{"formula": "intermetallic K2HgSn", "sg": "#63", "xc": "r²SCAN", "electron occupation of the 3p subshell per potassium atom": 6.0, "K 3p-band center vs. VBM (occupied states) [eV]": -15.45, "electron occupation of the 5d subshell per mercury atom": 9.9, "Hg 5d-band center vs. VBM (occupied states) [eV]": -7.47, "electron occupation of the 5s subshell per tin atom": 1.7, "Sn 5s-band center vs. VBM (occupied states) [eV]": -6.55}
{"formula": "BiCrO3", "sg": "C2/c", "xc": "r2SCAN+U and HSE06", "high-frequency dielectric constant ε∞": 6.07, "ionic dielectric constant ε_ion": 32.0, "index of refraction (n)": 2.46, "birefringence": 0.067, "below-gap reflectance": 0.179, "electronic polarizability [Å³ per formula unit]": 8.93}
{"formula": "intermetallic Sr4Pt", "sg": "#10", "xc": "PBEsol", "atomic volume [Å³ per atom]": 43.7}
{"formula": "Pt(001)/diamond-structured C(110) interface", "xc": "r2SCAN+rVV10", "remark": "this method failed its lab check", "W_sep [J/m2]": 4.55, "min(W_sep, 2γ_metal) [J/m2]": 4.55, "Young–Dupré contact angle [°]": 35, "experiment": "Pt on C (graphite): work of adhesion 2.19 J/m² (2073 K, liquid metal, carbon-free melt, non-equilibrium contact)"}
{"formula": "CsCd2I5", "sg": "P21/m", "xc": "r²SCAN", "high-frequency dielectric constant ε∞": 3.97}
{"formula": "TiRhAu", "sg": "Imm2", "xc": "r²SCAN", "shear elastic modulus [GPa]": 53.0, "Young's modulus of elasticity [GPa]": 145, "negative ratio of transverse to axial strain": 0.37, "crystal density [g cm⁻³]": 12.3, "bulk modulus (K) [GPa]": 180, "universal elastic anisotropy index": 3.0}
{"formula": "Sr2ZnBi2", "sg": "Pbcm", "xc": "r2SCAN+rVV10", "zz component of the Zn electric-field-gradient tensor in its principal axis system [×10²¹ V/m²]": 10.8, "asymmetry parameter of the electric field gradient at Zn": 0.19, "magnitude of the Zn quadrupole coupling constant [MHz]": 31.9, "highest NQR transition frequency for Zn [MHz]": 9.51}
{"formula": "hafnium disulphide", "sg": "#166", "case": "O(S), growth environment most conducive to this defect, lattice site 6c (0, 0, 0.21)", "xc": "r2SCAN+rVV10 with HSE06 band edges", "defect formation energy E^f for a mid-gap Fermi level [eV]": 0.56}
{"formula": "Na2AgCeBr8", "sg": "P-1", "xc": "r2SCAN+rVV10", "Ag–Br nearest-neighbor distance [Å]": 2.57, "Ce–Br nearest-neighbor distance [Å]": 2.76, "Na–Br nearest-neighbor distance [Å]": 2.85}
{"formula": "C10H18CoN2O8", "sg": "#14", "xc": "r2SCAN+rVV10", "bulk modulus [GPa]": 21}
{"formula": "zincblende silicon carbide", "case": "Ru(Si)", "xc": "r2SCAN with HSE06 band edges", "spectral width of the emission at room temperature (e⁻ capture, initial q = +1) [eV]": 0.35}
{"formula": "TeSeO6", "sg": "#148", "xc": "PBEsol", "lowest q = 0 optical phonon frequency ν_opt (minus sign if imaginary) [1/cm]": 207.5}
{"formula": "silicon dioxide", "sg": "#9", "case": "F(O), 4a (0.44, 0.44, 0.02)", "xc": "DD-RSH-CAM", "E(+/0) - E_VBM [eV]": 7.53, "E_CBM - E(+/0) [eV]": 3.52, "E(0/-) - E_VBM [eV]": 7.79, "E_CBM - E(0/-) [eV]": 3.26}
{"formula": "intermetallic Sc6Cu5Al", "sg": "#65", "xc": "r²SCAN", "zz component of the Al electric-field-gradient tensor in its principal axis system [×10²¹ V/m²]": 0.32, "asymmetry parameter of the electric field gradient at Al": 0.02, "magnitude of the Al quadrupole coupling constant [MHz]": 1.12, "highest NQR transition frequency for Al [MHz]": 0.337}
{"formula": "linarite (PbCuSO6H2)", "xc": "r2SCAN+U+rVV10", "magnetic polarization J [T]": 0.095}
{"formula": "VS2F5", "sg": "P1", "xc": "r2SCAN+U+rVV10", "electronic density of states at the Fermi level N(EF) [per eV per atom]": 0.40}